| Compound | Symmetry | Functional | Theoretical bandgap [eV] |
|---|---|---|---|
| RbNaTlSb | R3m | HSE06 | 0.94 |
| Mg₂InAl | Pmmm | r2SCAN | 0.00 |
| KLi2P | R3m | HSE06 | 1.08 |
| KInTe2 | I4/mcm | DD-r²SCANH with spin-orbit coupling | 1.91 |
| CO2 | P42/mnm | PBE0 | 10.37 |
| scandium monogermanide | Pnma | WC | 0.00 |
| Gd₂Cu(SO₄)₂(TeO₃)₂ | P-1 | HSE06 | 4.37 |
| MgAl2O4 | R3m | an optimally tuned hybrid | 8.30 |
| Ru2ZnGe | P4/mmm | HSE06 | 0.00 |
| B₂₃C₁₈N₂₃ | Cm | HSE06 | 1.41 |
| KCuThSe₃ | Cmcm | HSE06 | 2.49 |
| Cs2PbThS4 | P2/m | HSE06 | 2.41 |
| Na2ZnSi2O6 | Fdd2 | HSE06 | 5.89 |
| C8H6BrN | P-1 | HSE06 | 4.41 |
| BaNiF₅ | Immm | HSE06 | 3.98 |
| BaP₈ | P-1 | GW (G0W0 from r²SCAN) | 1.56 |